Zn3H2I4 [C2/c, #15]
functional: DFT-HSE06
calculated E_gap: 3.57 eV